First-principles data

Crystal; Space group; Functional; Remark; Result
Cu16Ta9Nb6WO48; C2; DFT-r2SCAN; -; unit cell volume (Z = 2) 2205 Å³
Cd2Fe2O7; Fd-3m; r²SCAN+U; -; "unit cell volume 953.0 Å³; number of atoms in the cell 88"
Rb4IrO4; C2/m; DFT-r2SCAN; -; "unit cell volume 386.0 Å³; number of formula units Z 2; volume per atom 21.44 Å³"
Pt4Cu3; I4/mmm; DFT-HSE06; -; "unit cell volume 193.2 Å³; number of atoms in the cell 14"
TlPbCl2Br; Pmma; DFT (LDA); -; "unit cell volume 330.3 Å³; number of atoms in the cell 10; volume per atom 33.03 Å³"
LiLuS2; I41/amd; DFT-HSE06; -; unit cell volume (Z = 4) 312.7 Å³
elpasolite Cs2KScCl6; -; DFT-HSE06; -; "unit cell volume 1335 Å³; number of formula units Z 4"
TaMo3S4Se2Te2; P3m1; HSE06+D3(BJ); -; unit cell volume (Z = 1) 227.5 Å³
WNbSi4; P4/mmm; DFT-PBEsol; -; unit cell volume (6 atoms) 83.30 Å³
Pt6CuNi3Al6; I4mm; PET-OMat-S (machine-learned potential); -; "unit cell volume 452.6 Å³; number of atoms in the cell 32"
Mg2Si2P3Bi; C2; MS1; -; unit cell volume (16 atoms) 373.1 Å³
TiWC2; P4/mmm; SevenNet-0 (machine-learned potential); -; "unit cell volume 41.24 Å³; number of atoms in the cell 4"
Hg2Zn2Se3Te; Pm; DFT-r2SCAN; doubtful: two programs disagree under PBEsol; "unit cell volume 219.4 Å³; number of formula units Z 1; volume per atom 27.43 Å³"
ordered CdTe0.8S0.2; R3m; HSE06+D3; -; unit cell volume (hexagonal axes, 30 atoms) 947.7 Å³
Ni3S8; R-3; DFT-r2SCAN; -; unit cell volume (hexagonal axes, Z = 3) 534.9 Å³
U5Ge3; I4/mcm; DFT-PBEsol; -; "unit cell volume 637.1 Å³; number of formula units Z 4"
LaVS3; Pnma; DFT-r2SCAN; -; "unit cell volume 398.4 Å³; number of atoms in the cell 20"
HfTiNbPd; P4mm; DFT-PBEsol; -; "unit cell volume 68.70 Å³; number of atoms in the cell 4; volume per atom 17.18 Å³"
Au5Ag; P-62m; PET-OMAD-S (machine-learned potential); -; "unit cell volume 101.5 Å³; number of atoms in the cell 6"
Na4Al3Si3O12(OCN); Ccc2; DFT-r2SCAN; -; unit cell volume (Z = 4) 1438 Å³
KLaGeF6; P3; PET-MAD-S 1.6 (machine-learned potential); -; "unit cell volume 139.6 Å³; number of atoms in the cell 9; volume per atom 15.51 Å³"
K2Cd2F2Br3Cl; Pm; DFT-r2SCAN; -; unit cell volume (Z = 1) 284.2 Å³
Rh12As7; P-6; DFT-PBE; -; unit cell volume (Z = 1) 281.4 Å³
wurtzite beryllium telluride; -; DFT-HSE06; -; "unit cell volume 89.32 Å³; number of atoms in the cell 4"